DFT results

At the HSE06+SOC level, full-Heusler Ba₂AuSb shows an undoped Seebeck coefficient at 600 K of -146 μV/K and an undoped Seebeck coefficient at 900 K of -67 μV/K. According to r²SCAN, Lu2 Ni12 P7 (P6̄, hexagonal) has an ε1 at 633 nm of -0.13 and an imaginary permittivity ε″ at 633 nm of 14. According to r²SCAN, P_C in C2 S1 Sc4 Se1 (P6̄m2, hexagonal) (1 in 8) has a substitution energy E_sub of -1.23 eV. At the HSE06 level, Sr2SbBr (I41/amd) shows a theoretical minimum direct band gap of 1.691 eV. According to r²SCAN, Li23 O48 (C2/m, monoclinic) has a crystallographic density Dx of 2.34 g/cc, an E_hull (compound itself excluded from the hull) of 60 meV/atom and a cohesion energy of 3.35 eV per atom. According to r2SCAN+rVV10, tetragonal HfSiS (001)/chalcopyrite-type ZnSnSb₂ (110) (remark: this method failed a lab check: work of separation) has a separation work of 0.277 J m-2. At the PBEsol level, Ba2 Bi1 (I4/mmm, tetragonal) shows an atomic volume of 42.9 Å³/atom. At the r2SCAN+rVV10 level, Ag3 Bi2 Sr1 (C2/m, monoclinic) shows an orbital-resolved DOS at EF for Sr 4d (eV⁻¹ per Sr atom) of 0.17, an orbital-resolved DOS at EF for Ag 4d (eV⁻¹ per Ag atom) of 0.046, an orbital-resolved DOS at EF for Bi 6s (eV⁻¹ per Bi atom) of 0.029 and an orbital-resolved DOS at EF for Bi 6p (eV⁻¹ per Bi atom) of 0.50. At the r²SCAN level, CsCmMo₂O₈ (Pccm, orthorhombic) shows an energy separation to the next valence band of the same spin of 0.07 eV. According to r2SCAN+rVV10, F1 O3 Re1 (P2/c, monoclinic) has an effective mass of holes in the [101̄] direction of 6.2 m0, a mh* (∥ b) of 29 m0 and an effective hole mass 24° away from the [101] direction of 34 m0. At the HSE06 level, ZnP2 (C2/c) shows a theoretical band gap Eg of 1.35 eV. Experimentally, ZnP2 (black modification (type 2)) has a band gap of 1.6 eV (single crystal, 2 K, from C exciton series, E parallel to c). At the r2SCAN+U+rVV10 level, Rb3VBr6 (P21/c) shows an effective mass of conduction electrons along a direction inclined 18° to the reciprocal lattice vector a* of 21 m0 and an electron effective mass me* along the b direction of 33 m0.